With r2SCAN+rVV10, we obtain for CaBi2Te4 (R-3m) a Ca phonon band center of 161 cm^-1, a Bi phonon band center of 70 cm^-1 and a Te phonon band center of 91 cm^-1. Calculations on Hf2AuAl3 (R-3m) with r²SCAN yield a magnetization of 0.074 T and a spin polarization at the Fermi level of 2 %. With PBEsol+DMFT, we obtain for V2S3Se (P3m1) (at the lattice parameters of Cr2S3Se) a largest screened d-shell local moment in the paramagnetic phase of 0.422 μ_B, a highest instantaneous on-site magnetic moment of the d electrons of 1.819 μ_B and a mass enhancement m*/m of 1.386. Calculations on Zr2Ti5Co2Zn (P4/mbm) with r²SCAN yield an atomic volume of 16.6 Å³/atom. Calculations on YCoC (P42/mmc) (at 600 K) with r²SCAN yield a cubic anharmonic force as a percentage of the harmonic force at classical thermal displacements of 21, a four-phonon percentage of the total scattering rate of heat-carrying phonons of 19 and a 100 × κC/(κP + κC) of 2. Calculations on MgRuSn4 (I4/mcm) with HSE06 + spin-orbit coupling yield a Seebeck coefficient S (undoped, DOS scattering, 300 K) of 62 uV/K, a Seebeck coefficient S (undoped, DOS scattering, 600 K) of 85 uV/K and a Seebeck coefficient S (undoped, DOS scattering, 900 K) of 85 uV/K. Calculations on Y4Ni3Ru (P4/mmm) with r²SCAN yield a volume-specific absorption cross-section σ_abs/V of a small sphere in H₂O (400–700 nm) of 21 μm²/μm³ and a volume-specific absorption cross-section σ_abs/V of a small sphere in H₂O (700–1350 nm) of 6.6 μm²/μm³. With r2SCAN+rVV10, we obtain for CaTe(100) [Fm-3m] on top of Ca4Sb2O(001) [I4/mmm] an ideal work of separation of 1.03 J m⁻², a smallest cross-interface atomic separation of 3.05 Å and a dipole potential step across the interface of 0.280 eV.